r²SCAN predicts that rubidium silver vanadium sulfide (Rb<sub>2</sub>AgVS<sub>4</sub>) in #70 has a unit-cell volume (Z = 8) of 1828 Å³.

r2SCAN+rVV10 gives rubidium lanthanum magnesium chloride (RbLaMgCl<sub>6</sub>) in #163 a unit cell volume of 571.9 Å³ and a number of formula units Z of 2.

rVV10 gives Y2OS2 in P4/nmm a unit cell volume (10 atoms) of 209.2 Å³.

r²SCAN gives Pb<sub>3</sub>TeO<sub>4</sub>I<sub>2</sub> in #38 a unit-cell volume of 455.2 Å³ and a number of atoms in the cell of 20.